Computed values

crystal & space group & method & remark & result \\
\hline
TiNbSi3C5 & P3m1 & GGA-PBEsol & - & volume of the conventional unit cell (Z = 1) 115.8 Å³ \\
Ni5TaPoSe & Cmcm & r2SCAN+rVV10 & - & volume of the conventional unit cell 515.2 Å³; number of formula units Z 4 \\
Ag8Te & I4/mmm & r²SCAN & - & volume of the conventional unit cell (18 atoms) 334.3 Å³; volume per atom 18.57 Å³ \\
BiPd4As & P2_1/m & r²SCAN & - & volume of the conventional unit cell (Z = 2) 208.6 Å³ \\
Ta2Ti & I4/mmm & GGA-PBE & - & volume of the conventional unit cell (Z = 2) 107.5 Å³ \\
ilmenite-type TiZnO3 & R-3 & GGA-PBE & - & volume of the conventional unit cell (hexagonal axes, Z = 6) 319.8 Å³ \\
Rh7Pt3Sn2 & P-3m1 & r²SCAN & - & volume of the conventional unit cell 361.7 Å³; number of formula units Z 2 \\
rock salt MnO & Fm-3m & rigid-ion Morse (force field) & not the ground state & volume of the conventional unit cell (Z = 4) 87.53 Å³; volume per atom 10.94 Å³ \\
Ga5Fe2Sr & Immm & HSE12s & doubtful & volume of the conventional unit cell 312.0 Å³; number of formula units Z 2 \\
SnHf4B4S & P-6m2 & GGA-PBE & - & volume of the conventional unit cell 137.4 Å³; number of atoms in the cell 10 \\
cubic TiBaO3 & - & GGA-PBEsol & - & volume of the conventional unit cell (Z = 1) 62.57 Å³; volume per atom 12.51 Å³ \\
Te & Pm-3m & PET-OMAD-S (machine-learned potential) & - & volume of the conventional unit cell (1 atom) 31.12 Å³; volume per atom 31.12 Å³ \\